With DFT-r2SCAN, we obtain for AgZnSb [C2/m, #12] an Ag 4d orbital occupancy per atom of 9.9, a mean energy of the filled silver 4d states measured from the Fermi level of -5.02 eV, a Zn 3d orbital occupancy per atom of 10, a mean energy of the filled zinc 3d states measured from the Fermi level of -7.81 eV, a Sb 5s orbital occupancy per atom of 1.8 and a mean energy of the filled antimony 5s states measured from the Fermi level of -9.61 eV. With DFT-r2SCAN, we obtain for ThNb$_{3}$O$_{9}$ [P2$_{1}$/m, #11] an O 2p orbital occupancy per atom of 4.8 and a mean energy of the filled oxygen 2p states measured from the Fermi level of -5.51 eV. Calculations on Na$_{3}$Co(AsO$_{4}$)(BO$_{3}$) [P2$_{1}$/m, #11] with r2SCAN+U yield an As 4p orbital occupancy per atom of 1.2, a mean energy of the filled arsenic 4p states measured from the valence band edge of -5.01 eV, an O 2p orbital occupancy per atom of 5.0 and a mean energy of the filled oxygen 2p states measured from the valence band edge of -2.50 eV. Calculations on HfRuGe$_{2}$ [Pbam, #55] with DFT-r2SCAN yield a Hf 5d orbital occupancy per atom of 3.1, a mean energy of the filled hafnium 5d states measured from the Fermi level of -3.07 eV, a Ru 4d orbital occupancy per atom of 7.5, a mean energy of the filled ruthenium 4d states measured from the Fermi level of -2.96 eV, a Ge 4s orbital occupancy per atom of 1.3 and a mean energy of the filled germanium 4s states measured from the Fermi level of -9.53 eV. Calculations on In$_{3}$O$_{3}$N [Ima2, #46] with DFT-r2SCAN yield an In 5s orbital occupancy per atom of 0.6, a mean energy of the filled indium 5s states measured from the Fermi level of -5.67 eV, an In 5p orbital occupancy per atom of 0.8, a mean energy of the filled indium 5p states measured from the Fermi level of -3.96 eV, an O 2p orbital occupancy per atom of 4.9 and a mean energy of the filled oxygen 2p states measured from the Fermi level of -3.61 eV. With r2SCAN+rVV10, we obtain for In$_{4}$SnTe$_{3}$ [I4/mcm, #140] a Te 5s orbital occupancy per atom of 1.8, a mean energy of the filled tellurium 5s states measured from the Fermi level of -11.51 eV, a Te 5p orbital occupancy per atom of 4.3 and a mean energy of the filled tellurium 5p states measured from the Fermi level of -3.11 eV. With DFT-r2SCAN, we obtain for TaNb$_{2}$B$_{6}$ [P6/mmm, #191] a Ta 5d orbital occupancy per atom of 3.9, a mean energy of the filled tantalum 5d states measured from the Fermi level of -5.06 eV, a Nb 4d orbital occupancy per atom of 4.1, a mean energy of the filled niobium 4d states measured from the Fermi level of -4.53 eV, a B 2p orbital occupancy per atom of 2.5 and a mean energy of the filled boron 2p states measured from the Fermi level of -6.43 eV. With DFT-r2SCAN, we obtain for Ir$_{3}$S$_{4}$ [C2/m, #12] an Ir 5d orbital occupancy per atom of 7.7, a mean energy of the filled iridium 5d states measured from the Fermi level of -3.01 eV, a S 3p orbital occupancy per atom of 4.3 and a mean energy of the filled sulfur 3p states measured from the Fermi level of -5.19 eV. Calculations on PbFe$_{2}$(AsO$_{4}$)$_{2}$(OH)$_{2}$ [C2/m, #12] with r2SCAN+U yield a Pb 6s orbital occupancy per atom of 1.9, a mean energy of the filled lead 6s states measured from the valence band edge of -5.16 eV, a Pb 6p orbital occupancy per atom of 0.8, a mean energy of the filled lead 6p states measured from the valence band edge of -3.32 eV, a Fe 3d orbital occupancy per atom of 5.6 and a mean energy of the filled iron 3d states measured from the valence band edge of -6.04 eV. Calculations on LaRhCu [P$\bar{6}$m2, #187] with DFT-r2SCAN yield a Cu 3d orbital occupancy per atom of 9.7 and a mean energy of the filled copper 3d states measured from the Fermi level of -3.12 eV. Calculations on Y3Au8Al3 [C2/m] with DFT-r2SCAN yield an Y 4d orbital occupancy per atom of 2.1, a mean energy of the filled yttrium 4d states measured from the Fermi level of -2.89 eV, an Au 5d orbital occupancy per atom of 9.6, a mean energy of the filled gold 5d states measured from the Fermi level of -5.18 eV, an Al 3p orbital occupancy per atom of 2.6 and a mean energy of the filled aluminum 3p states measured from the Fermi level of -3.61 eV. With r2SCAN+U, we obtain for Li$_{8}$Mn$_{2}$Pa$_{2}$O$_{11}$ [P1, #1] an O 2p orbital occupancy per atom of 5.0 and a mean energy of the filled oxygen 2p states measured from the valence band edge of -3.37 eV. With DFT-r2SCAN, we obtain for W$_{4}$SiB [P4/mcc, #124] a W 5d orbital occupancy per atom of 5.0, a mean energy of the filled tungsten 5d states measured from the Fermi level of -3.43 eV, a Si 3p orbital occupancy per atom of 2.8, a mean energy of the filled silicon 3p states measured from the Fermi level of -5.61 eV, a B 2p orbital occupancy per atom of 2.6 and a mean energy of the filled boron 2p states measured from the Fermi level of -4.88 eV. With DFT-r2SCAN, we obtain for Ca2NiIr3Ga4 [P-4m2] a Ga 4p orbital occupancy per atom of 2.3 and a mean energy of the filled gallium 4p states measured from the Fermi level of -3.41 eV. Calculations on SrAg [Cmcm, #63] with DFT-r2SCAN yield an Ag 4d orbital occupancy per atom of 9.9 and a mean energy of the filled silver 4d states measured from the Fermi level of -5.03 eV. With r2SCAN+U, we obtain for Mn$_{7}$Sb(PO$_{4}$)$_{12}$ [P1, #1] a P 3p orbital occupancy per atom of 1.0, a mean energy of the filled phosphorus 3p states measured from the Fermi level of -5.18 eV, an O 2p orbital occupancy per atom of 5.0 and a mean energy of the filled oxygen 2p states measured from the Fermi level of -2.97 eV. With DFT-r2SCAN, we obtain for RuPtGa$_{2}$ [P4/mmm, #123] a Ru 4d orbital occupancy per atom of 7.5, a mean energy of the filled ruthenium 4d states measured from the Fermi level of -2.46 eV, a Pt 5d orbital occupancy per atom of 9.0, a mean energy of the filled platinum 5d states measured from the Fermi level of -3.99 eV, a Ga 4s orbital occupancy per atom of 1.0 and a mean energy of the filled gallium 4s states measured from the Fermi level of -8.10 eV. With DFT-r2SCAN, we obtain for Ca$_{8}$Ni$_{2}$Zn [Cm, #8] a Ni 3d orbital occupancy per atom of 9.2, a mean energy of the filled nickel 3d states measured from the Fermi level of -1.40 eV, a Zn 3d orbital occupancy per atom of 10 and a mean energy of the filled zinc 3d states measured from the Fermi level of -7.15 eV. With DFT-r2SCAN, we obtain for YCu$_{2}$ [P6/mmm, #191] an Y 4d orbital occupancy per atom of 2.2, a mean energy of the filled yttrium 4d states measured from the Fermi level of -2.37 eV, a Cu 3d orbital occupancy per atom of 9.7 and a mean energy of the filled copper 3d states measured from the Fermi level of -3.26 eV. With DFT-r2SCAN, we obtain for Sr2RhCu3As4 [P-4m2] a Rh 4d orbital occupancy per atom of 8.5, a mean energy of the filled rhodium 4d states measured from the Fermi level of -2.40 eV, a Cu 3d orbital occupancy per atom of 9.7, a mean energy of the filled copper 3d states measured from the Fermi level of -3.40 eV, an As 4s orbital occupancy per atom of 1.7 and a mean energy of the filled arsenic 4s states measured from the Fermi level of -11.41 eV. With DFT-r2SCAN, we obtain for BaAu$_{3}$In$_{4}$ [P4/mmm, #123] a Ba 5p orbital occupancy per atom of 6.0, a mean energy of the filled barium 5p states measured from the Fermi level of -13.75 eV, an Au 5d orbital occupancy per atom of 9.6, a mean energy of the filled gold 5d states measured from the Fermi level of -4.86 eV, an In 5s orbital occupancy per atom of 1.3 and a mean energy of the filled indium 5s states measured from the Fermi level of -5.36 eV. Calculations on SrAuGe [P6$_{3}$/mmc, #194] with DFT-r2SCAN yield an Au 5d orbital occupancy per atom of 9.7, a mean energy of the filled gold 5d states measured from the Fermi level of -4.78 eV, a Ge 4s orbital occupancy per atom of 1.7, a mean energy of the filled germanium 4s states measured from the Fermi level of -8.25 eV, a Ge 4p orbital occupancy per atom of 3.6 and a mean energy of the filled germanium 4p states measured from the Fermi level of -2.12 eV. Calculations on Hf4Mn2In5 [P2/m] with DFT-r2SCAN yield a Hf 5d orbital occupancy per atom of 3.1, a mean energy of the filled hafnium 5d states measured from the Fermi level of -2.14 eV, a Mn 3d orbital occupancy per atom of 5.7, a mean energy of the filled manganese 3d states measured from the Fermi level of -2.45 eV, an In 5s orbital occupancy per atom of 1.1 and a mean energy of the filled indium 5s states measured from the Fermi level of -6.02 eV. Calculations on Ba$_{3}$Bi$_{2}$O [Cmcm, #63] with r2SCAN+rVV10 yield a Ba 5p orbital occupancy per atom of 5.9, a mean energy of the filled barium 5p states measured from the Fermi level of -13.28 eV, a Bi 6s orbital occupancy per atom of 1.9, a mean energy of the filled bismuth 6s states measured from the Fermi level of -9.97 eV, a Bi 6p orbital occupancy per atom of 4.3 and a mean energy of the filled bismuth 6p states measured from the Fermi level of -1.32 eV.